## VMg₄O₅ (space group R3̄m), temperature: 300
r2SCAN+U results
4-phonon to total scattering rate ratio τ_4ph⁻¹/τ_tot⁻¹ for heat-carrying modes (phonon BTE, r2SCAN+U, 300 K): 9.4 %
MFP above which phonons contribute half of κL at 300 K from the Boltzmann transport equation with r²SCAN+U: 22.9 nm
Δκ_lat/κ_lat on full isotopic enrichment of every element (r2SCAN+U, 300 K): 9.6 %

## VMg₂O₃ (space group Immm), temperature: 300, grain: 20
r2SCAN+U results
4-phonon to total scattering rate ratio τ_4ph⁻¹/τ_tot⁻¹ for heat-carrying modes (phonon BTE, r2SCAN+U, 300 K): 6.6 %
MFP above which phonons contribute half of κL at 300 K from the Boltzmann transport equation with r²SCAN+U: 54.9 nm

## NiAs₂O₆ (space group P3̄1m), temperature: 300
r2SCAN+U results
4-phonon to total scattering rate ratio τ_4ph⁻¹/τ_tot⁻¹ for heat-carrying modes (phonon BTE, r2SCAN+U, 300 K): 3.8 %
MFP above which phonons contribute half of κL at 300 K from the Boltzmann transport equation with r²SCAN+U: 60.1 nm